r2SCAN meta-GGA run on ZnPd5 in C2/m, #12 finished: E_above_hull = 17 meV atom⁻¹, cohesive energy = 3.89 eV/atom, density of states at the Fermi energy = 1.20 per eV per atom, γ_bare = 17.04 mJ/(mol K²), calculated density = 11.3 g/cm^3
r2SCAN meta-GGA run on CoFe3 in C2/m, #12 finished: E_above_hull = 29 meV atom⁻¹, cohesive energy = 4.78 eV/atom, density of states at the Fermi energy = 0.34 per eV per atom, γ_bare = 3.24 mJ/(mol K²), calculated density = 8.20 g/cm^3